{"formula": "Ni9MnW2", "sg": "#123", "xc": "DFT (r2SCAN)", "volume of the unit cell [Å³]": 138.7, "number of formula units Z": 1}
{"formula": "NbBi2Y4SbO14", "sg": "#12", "xc": "DFT-PBE", "volume of the unit cell (Z = 2) [Å³]": 621.5}
{"formula": "CuAcSrO4", "sg": "#63", "xc": "DFT (r2SCAN)", "volume of the unit cell [Å³]": 383.9, "number of formula units Z": 4}
{"formula": "Ta2TiSiC4", "sg": "P3m1", "xc": "DFT-PBEsol", "volume of the unit cell [Å³]": 102.0, "number of atoms in the cell": 8}
{"formula": "Cr2YbSi2", "sg": "#139", "xc": "SevenNet-l3i5 (machine-learned potential)", "volume of the unit cell [Å³]": 158.8, "number of atoms in the cell": 10}
{"formula": "defect chalcopyrite ZnGa2Te4", "sg": "I-4", "xc": "DFT-PBEsol", "volume of the unit cell [Å³]": 414.3, "number of atoms in the cell": 14}
{"formula": "C11H7ClO3", "sg": "#2", "xc": "r2SCAN+rVV10", "volume of the unit cell (Z = 2) [Å³]": 444.0}
{"formula": "baddeleyite TiO2", "xc": "DFT-PBEsol", "volume of the unit cell (Z = 4) [Å³]": 114.7, "volume per atom [Å³]": 9.559}
{"formula": "CdGa2Se4", "sg": "C2", "xc": "DFT-PBEsol", "volume of the unit cell [Å³]": 353.9, "number of atoms in the cell": 14}
{"formula": "MoNb", "sg": "#65", "xc": "DFT (r2SCAN)", "volume of the unit cell [Å³]": 200.8, "number of atoms in the cell": 12, "volume per atom [Å³]": 16.74}
{"formula": "Sr2N2F", "sg": "#15", "xc": "r2SCAN+D3(BJ)+SOC", "volume of the unit cell [Å³]": 350.8, "number of formula units Z": 4, "volume per atom [Å³]": 17.54}
{"formula": "Pr3Ga3Ge2O10S3", "sg": "P-62c", "xc": "vdW-DF-cx", "volume of the unit cell (42 atoms) [Å³]": 647.2}
{"formula": "SrBaLi2Sb2", "sg": "#26", "xc": "DFT (r2SCAN)", "volume of the unit cell (12 atoms) [Å³]": 352.6}
{"formula": "Mg3Sc4Rh", "sg": "P4/mmm", "xc": "DFT (r2SCAN)", "volume of the unit cell (8 atoms) [Å³]": 173.5}
{"formula": "Zn2STe", "sg": "I-42d", "xc": "DFT (r2SCAN)", "volume of the unit cell [Å³]": 378.9, "number of atoms in the cell": 16}
{"formula": "ZnTe", "sg": "#216", "xc": "PET-OMAD-S (machine-learned potential)", "volume of the unit cell (Z = 4) [Å³]": 224.1, "volume per atom [Å³]": 28.01}
{"formula": "SnCdCu2SeS3", "sg": "#8", "xc": "HSE06+D3", "volume of the unit cell [Å³]": 341.1, "number of atoms in the cell": 16}
{"formula": "In2Mg2S5", "sg": "#160", "xc": "r2SCAN+rVV10", "volume of the unit cell (hexagonal axes) [Å³]": 623.4, "number of atoms in the cell": 27}
{"formula": "Cd5Se3Te2", "sg": "I-4m2", "xc": "Stillinger-Weber (force field)", "volume of the unit cell [Å³]": 602.0, "number of atoms in the cell": 20}
{"formula": "cubic AgCs2SbCl6", "xc": "PBEsol+D3", "volume of the unit cell [Å³]": 1152, "number of atoms in the cell": 40}
{"formula": "Y2HgZn3", "sg": "P6/mmm", "xc": "r2SCAN+rVV10", "volume of the unit cell (12 atoms) [Å³]": 247.6, "volume per atom [Å³]": 20.63}
{"formula": "AlGaN2", "sg": "#33", "xc": "hybrid DFT (HSE06)", "volume of the unit cell [Å³]": 173.8, "number of formula units Z": 4}
{"formula": "Al2PtTi", "sg": "#123", "xc": "MS-PBEl", "volume of the unit cell [Å³]": 61.22, "number of atoms in the cell": 4}
{"formula": "cubic CaGeO3 perovskite", "sg": "#221", "xc": "DFT-PBEsol", "volume of the unit cell (5 atoms) [Å³]": 52.32}
{"formula": "Mg3Ga2SiO8", "sg": "P4332", "xc": "DFT (r2SCAN)", "volume of the unit cell (Z = 4) [Å³]": 543.2}
{"formula": "Ta2V2CN3", "sg": "P-6m2", "xc": "DFT-PBE", "volume of the unit cell (8 atoms) [Å³]": 80.55, "volume per atom [Å³]": 10.07}
{"formula": "Hg4SeTe3", "sg": "#160", "xc": "DFT-PBE", "volume of the unit cell (hexagonal axes) [Å³]": 856.6, "number of formula units Z": 3}
{"formula": "Bi6Mn6Li", "sg": "#189", "xc": "DFT-PBE", "volume of the unit cell [Å³]": 289.1, "number of atoms in the cell": 13}
{"formula": "wurtzite AlAs", "sg": "P63mc", "xc": "r2SCAN+rVV10", "volume of the unit cell (4 atoms) [Å³]": 90.93}
{"formula": "GaPt8Fe2", "sg": "#12", "xc": "DFT (r2SCAN)", "volume of the unit cell (Z = 2) [Å³]": 325.4}
{"formula": "InCdTe2", "sg": "#121", "xc": "r2SCAN+rVV10", "volume of the unit cell (16 atoms) [Å³]": 534.7}
{"formula": "Cu3Ga8Ge4", "sg": "C2", "xc": "r2SCAN+rVV10", "volume of the unit cell (30 atoms) [Å³]": 500.6}